## monoclinic K₂CoF₄ in C2/m
r2SCAN+U results
magnetic moment: 0.00 μB per formula unit

## triclinic Ba₂Se₇O₁₆ in P1
r2SCAN results
magnetic moment: 0.00 μB per formula unit

## RaPd2P2 in P4/nmm
r2SCAN results
magnetic moment: 0.00 μB per formula unit

## cubic Ca₂Ta₂O₇ in Fd-3m
HSEsol results
magnetic moment: 0.00 μB per formula unit

## orthorhombic LaCo₂Al in Pmmn
r2SCAN results
magnetic moment: 3.22 μB per formula unit

## tetragonal Cs₂CrOBr₅ in I4mm
BEEF-vdW results
remark: another spin order may be lower
magnetic moment: 1.00 μB per formula unit

## MnFe2B4 in Immm
PBEsol results
remark: the magnetic order is undecided
magnetic moment: 0.52 μB per formula unit

## triclinic Cs₂SrPu₃O₁₂ in P-1
r2SCAN+U results
magnetic moment: 2.00 μB per formula unit

## UIr2Si2 in P4/nmm
r2SCAN results
remark: not the ground state; doubtful: the cell isn't fully relaxed
magnetic moment: 2.49 μB per formula unit

## hexagonal KGdPo₂ in P6₃/mmc
HSE06 results
remark: another spin order may be lower
magnetic moment: 7.0 μB per formula unit

## orthorhombic VMnIrRh in Pmmm
r2SCAN results
remark: doubtful
magnetic moment: 2.17 μB per formula unit

## trigonal Hf₄VC₃S₂ in P-3m1
PBEsol results
magnetic moment: 0.00 μB per formula unit